Y-Cu-Ga compound YCu2Ga2 (space group I4/mmm, No. 139)
functional: PBEsol
lowest ω_opt(Γ) (< 0 if imaginary): 99.44 cm⁻¹
ab-plane electron-phonon resistivity at 300 K: 11.39 μΩ·cm
e-ph resistivity at 300 K (I ∥ c): 19.07 μΩ·cm
electron-phonon coupling constant λ: 0.437
electronic mean free path at T = 300 K: 7.701 nm